DFT results

At the GGA-PBEsol level, BaBiPO6 in P312 shows a unit cell volume (9 atoms) of 130.7 Å³.

At the HSEsol level, Cu8Be15PdGa8Te32 in P-4 shows a unit cell volume of 1567 Å³ and a number of atoms in the cell of 64.

At the RPBE level, PtZn3Se3Te in P4/mmm shows a unit cell volume (Z = 1) of 171.0 Å³.

According to GGA-PBEsol, C5Si3 in Pm has a unit cell volume of 73.37 Å³ and a number of formula units Z of 1.

According to MS2, mercuric sulfate in Pmn21 has a unit cell volume of 154.6 Å³ and a number of atoms in the cell of 12.

According to r2SCAN+rVV10, RbKZrO3 in Cc has a unit cell volume (24 atoms) of 441.8 Å³ and a volume per atom of 18.41 Å³.

According to GGA-PBEsol, Fe2CuPdTe8 in C2/m has a unit cell volume (Z = 2) of 546.9 Å³.

According to DFT-LDA, hafnium ditelluride in P-3m1 has a unit cell volume (Z = 1) of 82.82 Å³.

At the r²SCAN level, B4As3P in I-42m shows a unit cell volume of 210.4 Å³, a number of atoms in the cell of 16 and a volume per atom of 13.15 Å³.

At the MACE-MPA-0+D3(BJ) (machine-learned potential) level, zinc-blende mercury telluride shows a unit cell volume (8 atoms) of 283.3 Å³.

At the r²SCAN level, CdMg3S3Te in P3m1 shows a unit cell volume of 206.3 Å³, a number of atoms in the cell of 8 and a volume per atom of 25.79 Å³.

At the RPBE level, BaCdPF in P4/nmm shows a unit cell volume (8 atoms) of 193.0 Å³.